Calculated properties

Q: What does r2SCAN give for BaCr4S7 [P21/c, no. 14] (temp. 600 K)?
A: The cutoff frequency for 50% of the phonon heat transport is 69 1/cm and the cutoff frequency for 90% of the phonon heat transport is 204 1/cm.

Task: estimate the r2SCAN+rVV10 result for tolbachite (CuCl2) [C2/m, no. 12] (temp. 300 K).
Answer: cutoff frequency for 50% of the phonon heat transport 60 1/cm and cutoff frequency for 90% of the phonon heat transport 145 1/cm

Task: estimate the r2SCAN result for beta-NiAl (temp. 600 K).
Answer: cutoff frequency for 50% of the phonon heat transport 105 1/cm and cutoff frequency for 90% of the phonon heat transport 174 1/cm

Q: What does r2SCAN give for La2Hf2O5S2 [I4/mmm, no. 139] (temp. 600 K)?
A: The cutoff frequency for 50% of the phonon heat transport is 61 1/cm and the cutoff frequency for 90% of the phonon heat transport is 256 1/cm.

Task: estimate the r2SCAN+rVV10 result for Na3Y2ScSe6 [C2/m, no. 12] (temp. 300 K).
Answer: cutoff frequency for 50% of the phonon heat transport 66 1/cm and cutoff frequency for 90% of the phonon heat transport 135 1/cm

Q: What does r2SCAN give for BiAl(BO3)2 [C2, no. 5] (temp. 300 K)?
A: The cutoff frequency for 50% of the phonon heat transport is 41 1/cm.

Q: What does r2SCAN give for Na2PtO2 [Immm, no. 71] (temp. 300 K)?
A: The cutoff frequency for 50% of the phonon heat transport is 91 1/cm and the cutoff frequency for 90% of the phonon heat transport is 189 1/cm.

Task: estimate the r2SCAN result for BaBe2(BO3)2 [Fddd, no. 70] (temp. 300 K).
Answer: cutoff frequency for 50% of the phonon heat transport 80 1/cm and cutoff frequency for 90% of the phonon heat transport 404 1/cm

Task: estimate the r2SCAN result for BaRu6O12 [P4/n, no. 85] (temp. 300 K).
Answer: cutoff frequency for 50% of the phonon heat transport 57 1/cm and cutoff frequency for 90% of the phonon heat transport 217 1/cm

Task: estimate the r2SCAN+rVV10 result for SnGe7Te8 [R3m] (at 300 K).
Answer: cutoff frequency for 50% of the phonon heat transport 44 1/cm and cutoff frequency for 90% of the phonon heat transport 112 1/cm

Q: What does r2SCAN+U+rVV10 give for CsTi2Cl7 [P2/c] (at 600 K)?
A: The cutoff frequency for 50% of the phonon heat transport is 31 1/cm and the cutoff frequency for 90% of the phonon heat transport is 220 1/cm.

Q: What does r2SCAN+U give for BaNi2(AsO4)2 [R-3, no. 148] (temp. 600 K)?
A: The cutoff frequency for 50% of the phonon heat transport is 58 1/cm and the cutoff frequency for 90% of the phonon heat transport is 209 1/cm.